Compound & Space group & Functional & Result \\
\hline
RhNiCu & I4mm & DFT (PBE) & conventional cell volume 74.94 Å³; number of atoms in the cell 6; volume per atom 12.49 Å³ \\
In3Al3PN5 & P3m1 & MACE-MPA-0 (machine-learned potential) & volume of the unit cell (Z = 1) 170.7 Å³ \\
IrNi2Pt2Al5 & Cm & MACE-MPA-0 (machine-learned potential) & conventional cell volume (Z = 2) 296.7 Å³; volume per atom 14.83 Å³ \\
Cd7Se6Te & R3m & DFT (PBEsol) & cell volume V (hexagonal axes, Z = 3) 1216 Å³; volume per atom 28.94 Å³ \\
PrNi2In & Pmma & MACE-MPA-0 (machine-learned potential) & unit cell volume 153.0 Å³; number of formula units Z 2 \\
WO3 & Pbcn & hybrid DFT (HSE06) & volume of the conventional unit cell (32 atoms) 441.2 Å³ \\
Ba5SSe4 & Immm & PET-OMAD-S (machine-learned potential) & volume of the unit cell (20 atoms) 692.4 Å³ \\
rocksalt NpAs & - & DFT (r2SCAN) & unit cell volume (Z = 4) 209.2 Å³; volume per atom 26.15 Å³ \\